Simulation summary

Formula & Symmetry & Functional & Result \\
\hline
monoclinic InGa5P3Sb3 & Cm, monoclinic & SevenNet-l3i5 (machine-learned potential) & unit cell volume 617.9 Å³; number of atoms in the cell 24 \\
MnFeCo2Ni6 & P21/m & SevenNet-l3i5 (machine-learned potential) & unit cell volume (Z = 2) 217.7 Å³ \\
cubic Ag4BrCl3 & P-43m, cubic & r²SCAN & unit cell volume 221.5 Å³; number of formula units Z 1; volume per atom 27.69 Å³ \\
tolovkite (IrSbS) & P2_13, cubic & r²SCAN & unit cell volume 223.9 Å³; number of formula units Z 4; volume per atom 18.66 Å³ \\
full-Heusler MnIr2Al & - & AM05 & unit cell volume (Z = 4) 214.2 Å³ \\
cubic Cs2InSbI6 & Fm-3m, cubic & r²SCAN & unit cell volume (Z = 4) 1915 Å³ \\
hexagonal Zr5Al4 & P6_3/mcm, hexagonal & r²SCAN & unit cell volume (Z = 2) 357.5 Å³ \\
tetragonal CdZn4Te5 & I-4m2, tetragonal & PET-OMAD-S (machine-learned potential) & unit cell volume (20 atoms) 583.6 Å³; volume per atom 29.18 Å³ \\
GaAlP2 & P-4m2 & LDA & unit cell volume 80.34 Å³; number of atoms in the cell 4 \\
orthorhombic HoErWB6 & Pbam, orthorhombic & r2SCAN+rVV10 & unit cell volume 384.1 Å³; number of formula units Z 4 \\
tetragonal K2MgZnAs2 & P-4m2, tetragonal & GGA-PBEsol & unit cell volume 149.5 Å³; number of atoms in the cell 6; volume per atom 24.92 Å³ \\
tetragonal MgScNi & P4/mmm, tetragonal & GGA-PBEsol & unit cell volume 103.7 Å³; number of formula units Z 2 \\
tetragonal Ca2Sc2Bi2P & I4/mmm, tetragonal & r2SCAN+rVV10 & unit cell volume (Z = 2) 390.7 Å³; volume per atom 27.91 Å³ \\
rock-salt lead(II) sulfide & - & r²SCAN & unit cell volume 212.5 Å³; number of formula units Z 4 \\
cubic Bi3Sc2Al3O12 & Ia-3d, cubic & r²SCAN & unit cell volume 1998 Å³; number of atoms in the cell 160; volume per atom 12.49 Å³ \\
orthorhombic CaHSeI & Pnma, orthorhombic & r2SCAN+rVV10 & unit cell volume 453.9 Å³; number of atoms in the cell 16 \\
trigonal AgAuCuIn & P3m1, trigonal & GGA-PBEsol & unit cell volume (Z = 1) 67.47 Å³ \\
trigonal Hf4ZrS5Se5 & P3m1, trigonal & r2SCAN+D3(BJ) & unit cell volume 357.6 Å³; number of formula units Z 1 \\
hexagonal K2VGe3O9 & P6_3/m, hexagonal & PBE+U & unit cell volume (30 atoms) 443.1 Å³; volume per atom 14.77 Å³ \\
tetragonal manganese disilicide & P4/mmm, tetragonal & HSE & unit cell volume (Z = 1) 38.14 Å³; volume per atom 12.71 Å³ \\
monoclinic Mn3GeO8 & Pm, monoclinic & HSE & unit cell volume 119.4 Å³; number of formula units Z 1; volume per atom 9.950 Å³ \\
SiGeN2O & P21 & GGA-PBEsol & unit cell volume 128.9 Å³; number of atoms in the cell 10; volume per atom 12.89 Å³ \\
Cu11Mn13O32 & R32 & r2SCAN+U & unit cell volume (hexagonal axes) 1725 Å³; number of formula units Z 3 \\
orthorhombic K2AuAs & Cmcm, orthorhombic & HSE & unit cell volume (16 atoms) 484.6 Å³; volume per atom 30.29 Å³ \\